Task: estimate the DFT (r2SCAN) result for Ag and Ru on each other's sites in tetragonal AgRuLa$_{2}$N [P4/mmm, no. 123] (charge: 0).
Answer: antisite pair formation energy (nearby sites) 2.38 eV

Q: What does r2SCAN+U give for Ca and Cr on each other's sites in CaCrF5 [C2/c] (charge: 0)?
A: The antisite pair formation energy (nearby sites) is 2.35 eV.

Q: What does DFT (r2SCAN) give for Au and Ga on each other's sites in CaAuGa [Pnma] (charge: 0)?
A: The antisite pair formation energy (nearby sites) is 0.26 eV.

Q: What does DFT (r2SCAN) give for Ag and Bi on each other's sites in AgBiCr4O14 [I4] (charge: 0)?
A: The antisite pair formation energy (nearby sites) is 0.25 eV.

Q: What does DFT (r2SCAN) give for Ba and Sr on each other's sites in tetragonal ordered Ba$_{0.875}$Sr$_{0.125}$TiO$_{3}$ [I4mm, no. 107] (charge: 0)?
A: The antisite pair formation energy (nearby sites) is -0.01 eV.

Q: What does DFT (r2SCAN) give for Mo and Zn on each other's sites in wurtzite-derived MoZn$_{3}$N$_{4}$ (charge: 0)?
A: The antisite pair formation energy (nearby sites) is 4.08 eV.

Q: What does DFT (r2SCAN) give for Ta and Zr on each other's sites in tetragonal TaZr$_{4}$N$_{4}$ [I4/m, no. 87] (charge: 0)?
A: The antisite pair formation energy (nearby sites) is 0.73 eV.

Q: What does DFT (r2SCAN) give for Cu and Ti on each other's sites in B11 CuTi (charge: 0)?
A: The antisite pair formation energy (nearby sites) is 1.87 eV.